DFT results

r2SCAN+U run on CuMgPt2O6 (space group Cmmm) finished: magnitude of the Cu spin magnetic moment with spin-orbit coupling = 0.60 μB
DFT-r2SCAN run on monoclinic Cd3 Hg3 Se5 Te1 (space group C2/m, No. 12) finished: average volume per atom = 24.3 A^3/atom
DFT-PBEsol run on Ga4In2PSb5 (space group P3m1), +2.4% biaxial strain in the (11-20) plane, other dimensions held (remark: without LO-TO splitting) finished: maximum zone-center phonon frequency (no LO-TO splitting) = 316 cm-1
DFT-r2SCAN run on tetragonal Bi1 Te1 Th1(101) (space group P4/nmm, No. 129) finished: E_vac − E_F = 4.01 eV
DFT-r2SCAN run on monoclinic Ag1 Sr1 Zn1 (space group C2/m, No. 12) finished: formation energy per atom = -0.26 eV per atom
r2SCAN+rVV10 run on RbCeSe2 (space group R-3m) finished: highest phonon frequency ω_max = 196 cm-1, maximum longitudinal phonon frequency at the Gamma point = 196 cm-1, mean vibrational frequency = 108 cm-1, Debye temperature Θ_D based on the mean phonon frequency ⟨ω⟩ = 206 K, widest gap in the phonon density of states = 0 cm-1, E_ZPE = 20.0 meV atom⁻¹
DFT-HSE06 run on beta-B2O3 (space group Cmc21), interstitial Cu (remark: further charges may be stable) finished: (+2/+1) charge transition level above the VBM = 2.11 eV, (+2/+1) charge transition level below the CBM = 8.53 eV, (+1/−1) charge transition level above the VBM = 6.80 eV, (+1/−1) charge transition level below the CBM = 3.84 eV
DFT-r2SCAN run on orthorhombic Co1 Fe2 Pd3 (space group Cmmm, No. 65) finished: ⟨V_Bader⟩(Fe) = 10.9 Å^3, ⟨V_Bader⟩(Co) = 11.3 Å^3, ⟨V_Bader⟩(Pd) = 16.0 Å^3